First-principles data

Formula; Space group; Case; Theory; Remark; Result
orthorhombic Zn(NH3)CO3; Pna21, orthorhombic; self-localized hole; r²SCAN+rVV10; -; "self-trapping energy 0.72 eV; Et − Ev 1.88 eV; lattice distortion energy 1.16 eV; hopping energy barrier E_hop 0.32 eV"
rhombohedral CaLa2HfO6; R3, rhombohedral; -; r²SCAN; signs depend on the cell's orientation; "clamped-ion electro-optic coefficient r13 -0.27 pm/V; clamped-ion electro-optic coefficient r11 -0.16 pm/V; clamped-ion electro-optic coefficient r22 -0.17 pm/V; clamped-ion electro-optic coefficient r33 0.15 pm/V; clamped-ion electro-optic coefficient r51 -0.28 pm/V; clamped-ion electro-optic coefficient r41 0.00 pm/V"
orthorhombic LaRh5Si2; Immm, orthorhombic; -; r²SCAN; -; "average Bader volume of La 20.0 Å³; average Bader volume of Rh 17.7 Å³; average Bader volume of Si 10.1 Å³"
rhombohedral PbSn3O8; R-3, rhombohedral; -; r²SCAN+rVV10; -; incompressibility 215 GPa
hexagonal LaCu4Al; P-6m2, hexagonal; -; r²SCAN; -; formation enthalpy -0.21 eV/atom
monoclinic Ba3Ir2Ga4; C2/m, monoclinic; -; r²SCAN; -; "Ba-5d N(EF) per eV per Ba atom 0.54; Ir-5d N(EF) per eV per Ir atom 0.52; Ga-4s N(EF) per eV per Ga atom 0.059; Ga-4p N(EF) per eV per Ga atom 0.51"
orthorhombic Bi2TeO6(010) deposited on trigonal Mg3Sb2(0001); -; -; r²SCAN+rVV10 with HSE06 band edges; -; "valence band offset Ev(Bi2TeO6) − Ev(Mg3Sb2) -2.82 eV; conduction band offset Ec(Bi2TeO6) − Ec(Mg3Sb2) -0.373 eV"
Sr3Cd8Ge4; I4/mmm; (101) surface, ending in half a plane of Sr over Cd and Cd; r²SCAN; -; outward displacement of the outermost Sr atoms relative to the slab centre -0.39 angstrom